Formula & Symmetry & Theory & Reflection dip wavelength λ$_{dip}$ [nm] & dip reflectivity R$_{dip}$ [%] \\
\hline
Y$_{3}$Cu$_{4}$Ge$_{2}$ & No. 189 & DFT-r2SCAN & 580 & 45 \\
Ba$_{3}$Pt$_{2}$Zn$_{3}$ & No. 63 & DFT-r2SCAN & 450 & 38 \\
Ru$_{2}$As$_{3}$ & No. 12 & DFT-r2SCAN & 490 & 44 \\
Ti$_{4}$AuGeC$_{2}$ & No. 187 & DFT-r2SCAN & 630 & 46 \\
BaPdIn3 & Cmcm & DFT-r2SCAN & 480 & 43 \\
Y$_{2}$HfSi$_{2}$ & No. 127 & DFT-r2SCAN & 620 & 43 \\
CaMgTl$_{2}$ & No. 225 & DFT-r2SCAN & 420 & 39 \\
Y$_{5}$AgAu$_{4}$ & No. 123 & DFT-r2SCAN & 410 & 29 \\
BaCoZnP & P4/nmm & r2SCAN+rVV10 & 520 & 45 \\
Ca$_{2}$Ir$_{3}$Al$_{9}$ & No. 63 & DFT-r2SCAN & 580 & 29 \\
Ca$_{2}$PdAuAl$_{4}$ & No. 38 & DFT-r2SCAN & 530 & 48 \\
Ni2ZnIn2 & Immm & DFT-r2SCAN & 460 & 46 \\
Mn$_{2}$CoNi$_{2}$PtAl$_{2}$ & No. 115 & DFT-r2SCAN & 420 & 38 \\
SrRuP & P4/nmm & r2SCAN+rVV10 & 470 & 28 \\
La2AgSn3 & Fmmm & DFT-r2SCAN & 500 & 46 \\
Sc$_{4}$Ru$_{2}$PtSn & No. 166 & DFT-r2SCAN & 570 & 38 \\
Sr$_{2}$Au$_{4}$Zn$_{2}$Ga & No. 139 & DFT-r2SCAN & 500 & 48 \\
Mg$_{4}$Ga$_{5}$Al$_{2}$ & No. 10 & DFT-r2SCAN & 440 & 77 \\
Y$_{2}$Ir$_{3}$ZnGa$_{4}$ & No. 115 & DFT-r2SCAN & 520 & 49 \\
Mg4InGa2 & R-3m & DFT-r2SCAN & 460 & 76 \\
AgTe$_{2}$ & No. 205 & r2SCAN+rVV10 & 410 & 28 \\
ScTiSnC & No. 186 & DFT-r2SCAN & 400 & 42 \\
ordered Mg$_{1.5}$Zn$_{4.5}$Cu & No. 71 & DFT-r2SCAN & 540 & 71 \\
Ti$_{3}$Co$_{2}$ & No. 123 & DFT-r2SCAN & 670 & 48 \\
MgZrPd$_{2}$Ag$_{2}$In$_{2}$ & No. 115 & DFT-r2SCAN & 490 & 43 \\
Sr$_{2}$Ca$_{2}$Zn$_{3}$Si$_{5}$ & No. 187 & DFT-r2SCAN & 420 & 40 \\
Mg8Pt2Cu & Immm & DFT-r2SCAN & 560 & 59 \\
Ag$_{3}$Au$_{2}$Zn$_{3}$ & No. 47 & DFT-r2SCAN & 550 & 71 \\
La$_{4}$Te$_{2}$S$_{3}$ & No. 64 & r2SCAN+rVV10 & 690 & 18 \\
Y$_{2}$ScZn$_{3}$ & No. 164 & DFT-r2SCAN & 400 & 45 \\
YIn$_{2}$ & No. 191 & DFT-r2SCAN & 440 & 55 \\
Sr2IrAuAl4 & Amm2 & DFT-r2SCAN & 430 & 39 \\